Y$_{2}$Zn$_{3}$Ga$_{5}$ in No. 72
functional: r²SCAN
400–700 nm absorption cross section per volume of a sphere in water in the small-particle limit: 11 μm²/μm³
700–1350 nm absorption cross section per volume of a sphere in water in the small-particle limit: 3.9 μm²/μm³

YNiZn3 in P21/m, (010) surface, 8.0 Å film
functional: HSE
calculated E$_{gap}$: 0.00 eV

K2LaTa5O15 in P4/mbm
functional: HSE
calculated smallest valence-to-conduction band separation at the same k-point: 4.49 eV
calculated electronic band gap E$_{g}$ with SOC included: 4.06 eV
calculated direct band gap with SOC: 4.47 eV

AgCuCdSiS$_{4}$ in No. 82, positive charge carriers (holes)
functional: HSE06 + SOC
S (600 K, doping 1e+18 cm⁻³): 743 μV/K
S (600 K, doping 1e+19 cm⁻³): 545 μV/K
S (600 K, doping 1e+20 cm⁻³): 350 μV/K
S (600 K, doping 1e+21 cm⁻³): 173 μV/K

dicopper oxide in No. 224, substitutional chlorine impurity at the oxygen site paired with a substitutional sodium impurity at the copper site
functional: HSE
remark: Cl_O–Na_Cu(-1) has rearranged away from the named sites
metastable charge-state transition level (-/0) referenced to the VBM: 1.25 eV
metastable charge-state transition level (-/0) under the CBM: 0.78 eV

Ca2P2S6 in P21/c
functional: r2SCAN + SOC
magnitude of the valence-band spin splitting: 0.00 meV
valence-band spin-splitting coefficient α: 0.00 eV Å
conduction-band spin splitting: 0.00 meV
SOC-induced spin-splitting parameter α (conduction band): 0.00 eV Å

Cu$_{2}$Al$_{2}$Se$_{3}$S(001) surface in No. 5, top layer Cu, then Se, from the bulk band edges
functional: HSE
conduction band minimum below the vacuum level: 3.38 eV

MgRhF5 in C2/c
functional: r²SCAN
electron effective mass along c: 1.0 m₀
electron effective mass along the b axis: 12 m₀
electron effective mass perpendicular to the bc plane: 35 m₀

BiAlSe$_{3}$ in No. 40
functional: r2SCAN shifted to the HSE06 gap + SOC
calculated absorption onset energy minus bandgap: 0.27 eV
absorption threshold for vertical transitions at α = 10 μm⁻¹: 2.13 eV
direct absorption coefficient at 589 nm: 9.4 per μm
maximum theoretical PV efficiency for a 0.5-micrometer-thick absorber (direct absorption only): 20.6 %

orthorhombic calcium bismuth tantalate
functional: HSE
calculated electronic band gap E$_{g}$ with SOC included: 4.04 eV
calculated direct band gap with SOC: 4.07 eV

BaMnO(BO$_{3}$) in No. 62, (001) surface plane, top layer O, then B, 2 O, Ba and O
functional: r2SCAN+U
outward relaxation of surface O atoms relative to the slab center: -2.06 Å

non-crystalline SiO$_{2}$-Y$_{2}$O$_{3}$ (molar ratio 84.4:15.6)
functional: a learned potential
mass density: 2.981 g/cm3
atom density: 69.147 atoms/nm³
average coordination number of the cations: 4.610

Cr$_{3}$TeO$_{8}$ in No. 186
functional: r2SCAN+U
energy above the ground-state hull: 111 meV atom⁻¹
ρ: 5.05 g/cm3
ΔE$_{f}$ with SOC: -1.832 eV/atom

La2CoSn4 in Amm2
functional: r²SCAN
cell volume per atom: 26.6 A^3/atom

VSe$_{4}$ in No. 15
functional: HSE
high-frequency dielectric constant: 7.89
RI: 2.81
linear birefringence: 0.656
sub-bandgap reflectance: 0.226
electronic part of the polarisability (α$_{el}$): 20.3 Å³ per formula unit

zinc-blende GeSi in F-43m, W on Si's site, in the growth that favours it most
functional: r2SCAN with HSE06 band edges
remark: further charges may be stable
defect formation energy with E$_{F}$ halfway between the VBM and CBM: 4.55 eV